Simulation summary

We ran r2SCAN on orthorhombic Mn₂Fe₃Al₃ [Cmmm] and found that its unit cell volume is 204.3 Å³ and its number of formula units Z is 2.
When ScNiAl5 [P4/mmm] is calculated with r2SCAN, the cell volume V is 112.4 Å³ and the number of formula units Z is 1.
When Li2Br3 [R-3c] is calculated with WC, the unit-cell volume (hexagonal axes) is 683.6 Å³, the number of formula units Z is 6 and the volume per atom is 22.79 Å³.
We ran r2SCAN+D3(BJ) on CdZn4Se5 [R3m] and found that its volume of the unit cell (hexagonal axes) is 704.5 Å³ and its number of formula units Z is 3.
When tetragonal NaLaSb₂ [P4/nmm] is calculated with r2SCAN+rVV10, the unit cell volume (Z = 2) is 234.0 Å³.
When orthorhombic BIn₃Sb₂As₂ [Amm2] is calculated with r2SCAN, the cell volume is 438.6 Å³, the number of formula units Z is 2 and the volume per atom is 27.41 Å³.
When rhombohedral PbHgF₆ [R3̄] is calculated with r2SCAN, the cell volume (hexagonal axes) is 384.0 Å³ and the number of atoms in the cell is 24.
We ran r2SCAN+rVV10 on monoclinic PtO(SeO₄) [C2/c] and found that its unit-cell volume (28 atoms) is 310.5 Å³.
When tetragonal Ca₂Ag₈BiSb [P4̄m2] is calculated with PET-MAD-S 1.6 (machine-learned potential), the cell volume V (Z = 1) is 253.1 Å³.
When cubic antiperovskite Sr₃SnO is calculated with PBEsol+D3(BJ), the unit-cell volume (Z = 1) is 127.4 Å³.
When ScHf3Co2 [Fd-3m] is calculated with r2SCAN, the cell volume is 1713 Å³ and the number of formula units Z is 16.
When orthorhombic ZnAgZr₄ [Cmmm] is calculated with PBE, the cell volume (Z = 2) is 252.7 Å³ and the volume per atom is 21.06 Å³.
When monoclinic As₇P₅Te₁₂ [Cm] is calculated with SevenNet-0+D3(BJ) (machine-learned potential) (remark: doubtful: it relaxed to a cell whose proportions differ from the given one's by over 8%), the unit cell volume (48 atoms) is 1240 Å³.
When monoclinic In₃AlN₄ [Pm] is calculated with PET-OMAD-S (machine-learned potential), the cell volume V is 113.0 Å³ and the number of formula units Z is 1.
When hexagonal Ti₄GaSiC₂ [P6̄m2] is calculated with PET-OMat-S (machine-learned potential), the unit cell volume (8 atoms) is 107.1 Å³.
We ran r2SCAN on SrAg(HF2)F4 [P-1] and found that its cell volume V (9 atoms) is 120.1 Å³.
When cubic K₃Na [Fm3̄m] is calculated with PBE, the conventional cell volume is 922.2 Å³, the number of formula units Z is 4 and the volume per atom is 57.64 Å³.
We ran r2SCAN+rVV10 on cubic ZrNi₄Zn [F4̄3m] and found that its volume of the conventional unit cell (24 atoms) is 300.0 Å³.
We ran PET-OMat-S (machine-learned potential) on orthorhombic Co₃Ni₇ [Amm2] and found that its unit cell volume (Z = 2) is 215.7 Å³ and its volume per atom is 10.78 Å³.
We ran EAM (force field) on tetragonal Ag₄Al [I4/m] and found that its unit cell volume (Z = 2) is 169.1 Å³ and its volume per atom is 16.91 Å³.
We ran PBEsol on orthorhombic Y₄PtTe₃ [Cmmm] and found that its conventional cell volume is 438.3 Å³ and its number of atoms in the cell is 16.
We ran r2SCAN+rVV10 on monoclinic Rb₂ZrSnTe₄ [C2/c] and found that its unit cell volume is 1284 Å³ and its number of formula units Z is 4.
When WZ GaAs is calculated with r2SCAN+D3(BJ)-ATM, the unit cell volume (Z = 2) is 89.94 Å³.
We ran PBEsol on tetragonal HoNiSb₂ [P4/nmm] and found that its volume of the conventional unit cell (Z = 2) is 169.0 Å³ and its volume per atom is 21.12 Å³.
We ran r2SCAN on tetragonal MnCoNi₂ [P4/mmm] and found that its volume of the conventional unit cell (Z = 1) is 45.64 Å³ and its volume per atom is 11.41 Å³.
We ran r2SCAN on tetragonal BaMn₄FeGe₂Sb [P4mm] and found that its unit cell volume is 179.1 Å³ and its number of formula units Z is 1.
When CuAlTi2O6 [R3] is calculated with PBE, the unit cell volume (hexagonal axes, Z = 3) is 301.5 Å³.
We ran PBEsol on orthorhombic NiCo₃B₂ [Fmm2] and found that its cell volume is 200.8 Å³ and its number of atoms in the cell is 24.
When monoclinic ordered Sc₀.₆In₀.₂Ga₀.₂N [Cm] is calculated with SevenNet-0 (machine-learned potential), the unit cell volume is 230.0 Å³ and the number of atoms in the cell is 20.
When trigonal GaIn₃N₄ [P3m1] is calculated with GFN1-xTB (tight binding), the unit cell volume is 129.0 Å³ and the number of formula units Z is 1.
We ran optB88-vdW on trigonal Ti₂W₇ [P3̄m1] and found that its conventional cell volume (9 atoms) is 143.8 Å³.
We ran MEAM (force field) on hcp Li [P63/mmc] and found that its volume of the conventional unit cell (2 atoms) is 42.51 Å³.